First-principles data

| Crystal | Symmetry | System | Functional | Remark | Result |
|---|---|---|---|---|---|
| 2H-silver cobalt oxide | - | cobalt-site nickel | DFT-HSE06 | - | transition level above valence band (+1/0) 0.57 eV; transition level below conduction band (+1/0) 2.20 eV; transition level above valence band (0/-1) 1.32 eV; transition level below conduction band (0/-1) 1.44 eV |
| MgCdSi2P4 | #82 | vacant cadmium site | DFT-HSE06 | further charges may be stable | transition level above valence band (+2/0) 0.29 eV; transition level below conduction band (+2/0) 1.83 eV; transition level above valence band (0/-1) 0.64 eV; transition level below conduction band (0/-1) 1.47 eV; transition level above valence band (-1/-2) 0.91 eV; transition level below conduction band (-1/-2) 1.20 eV |
| amorphous Al28.57Mg14.29O57.14 (at.%) | - | vacant oxygen site, mean value for the sites sampled | DFT-HSE06 | this method failed its lab check; a learned potential made the glass; often metastable | transition level above valence band (0/-1) 5.43 eV; transition level below conduction band (0/-1) -0.26 eV; transition level above valence band (-1/-2) 5.08 eV; transition level below conduction band (-1/-2) 0.10 eV |
| RbDyS2 | R-3m | Rb vacancy | DFT-HSE06 | further charges may be stable; 4f levels left out | transition level above valence band (+1/-1) 0.50 eV; transition level below conduction band (+1/-1) 2.69 eV |